Compound & Space group & Method & Heat of formation [eV per atom] \\
\hline
Sr4Cu3Mn2O4S4 & Ibam & r2SCAN & -1.90 \\